Crystal	Space group	Theory	Remark	Result
amorphous Zr39Hf35Ti17La9 oxide	-	r²SCAN+rVV10	a learned potential made the glass	mass per unit volume 6.73 g/cm³
Im-3m Na(100) on Fm-3m SrO(100)	-	r²SCAN+rVV10	-	shortest nearest-neighbour distance across the interface 2.49 angstrom; interface dipole (ID) 1.55 eV
hexagonal K4Na2PBi	#187	PET-OMat-S (machine-learned potential)	-	cell volume per atom 36.1 Å3/atom
tetragonal Sn2PtPdSr	#129	r²SCAN	-	interband imaginary permittivity ε″ at 0.5 eV 41; interband imaginary permittivity ε″ at 0.75 eV 54; interband imaginary permittivity ε″ at 1 eV 39; interband imaginary permittivity ε″ at 1.25 eV 29; interband imaginary permittivity ε″ at 1.5 eV 17; interband imaginary permittivity ε″ at 2 eV 11